Calculated properties

Formula, Symmetry, Functional, Result
C2/m Ga2O3(100) on P42/mnm MgF2(100), -, r2SCAN+rVV10 with HSE06 band edges, VBM of the film relative to the substrate 2.40 eV; CBM of the film relative to the substrate -3.06 eV
Y2NiRh3Ge4, "P-4m2, No. 115", DFT (r2SCAN), plasma frequency 4.28 eV; rms Fermi velocity ⟨v_F²⟩^(1/2) 4.76 ×10⁵ m/s; resistivity–mean free path product (ρλ) 13.5 ×10⁻¹⁶ Ω m²; lowest free-carrier plasma energy 2.99 eV; plasma frequency along the direction where it is highest 4.80 eV; ρλ product along the best axis 10.9 ×10⁻¹⁶ Ω m²